Simulation summary

crystal  space group  functional  volume of the conventional unit cell [Å³]  number of atoms in the cell
trigonal WMoSSe₃  P3m1, #156  GFN1-xTB (tight binding)  112.4  6